Computed values

According to r2SCAN+U, LiYMo3O8 (space group P3m1) has an electron density of states mass of 6.0 m_e, an effective density of conduction states at 300 K of 3.7e+20 per cm³, a distance to the next conduction band of its spin of 0.19 eV, a hole mass of 5.8 m_e, a hole density of states mass of 6.5 m_e and an effective density of valence states at 300 K of 4.2e+20 per cm³.
According to r2SCAN+rVV10, C4H8CdCl2N8 (space group P21/c) has an electron density of states mass of 0.93 m_e, an effective density of conduction states at 300 K of 2.3e+19 per cm³, a distance to the next conduction band of 0.13 eV, a hole mass of 2.7 m_e, a hole density of states mass of 3.0 m_e and an effective density of valence states at 300 K of 1.3e+20 per cm³.
At the DFT (r2SCAN) level, Pm2TbYN4 (space group P2/m) shows an electron density of states mass of 0.48 m_e, an effective density of conduction states at 300 K of 8.3e+18 per cm³, a distance to the next conduction band of 0.00 eV, a hole mass of 0.50 m_e, a hole density of states mass of 1.0 m_e and an effective density of valence states at 300 K of 2.5e+19 per cm³.
According to r2SCAN+rVV10, Na2PmPuTe4 (space group P2/m) has an electron density of states mass of 10 m_e, an effective density of conduction states at 300 K of 8.5e+20 per cm³, a distance to the next conduction band of its spin of 0.02 eV, a hole mass of 0.59 m_e, a hole density of states mass of 0.80 m_e and an effective density of valence states at 300 K of 1.8e+19 per cm³.
At the r2SCAN+U+rVV10 level, K2Cu2MnCl6 (space group C2/m) shows an electron density of states mass of 0.51 m_e, an effective density of conduction states at 300 K of 9.1e+18 per cm³, a distance to the next conduction band of its spin of 0.65 eV, a hole mass of 3.8 m_e, a hole density of states mass of 5.0 m_e and an effective density of valence states at 300 K of 2.8e+20 per cm³.
At the r2SCAN+rVV10 level, C16H14CuN8 (space group P21/c) shows an electron density of states mass of 17 m_e, an effective density of conduction states at 300 K of 1.8e+21 per cm³, a distance to the next conduction band of its spin of 0.00 eV, a distance to the conduction bottom of the other spin of 0.76 eV, a hole density of states mass of 13 m_e and an effective density of valence states at 300 K of 1.2e+21 per cm³.
According to DFT (r2SCAN), AuTiS2 (space group P63/mmc) has an electron density of states mass of 5.1 m_e, an effective density of conduction states at 300 K of 2.9e+20 per cm³, a distance to the next conduction band of its spin of 0.66 eV, a hole mass of 0.71 m_e, a hole density of states mass of 1.7 m_e and an effective density of valence states at 300 K of 5.4e+19 per cm³.
At the r2SCAN+rVV10 level, RbCdAuS2 (space group Pcca) shows an electron density of states mass of 0.65 m_e, an effective density of conduction states at 300 K of 1.3e+19 per cm³, a distance to the next conduction band of 0.12 eV, a hole mass of 0.94 m_e, a hole density of states mass of 1.0 m_e and an effective density of valence states at 300 K of 2.6e+19 per cm³.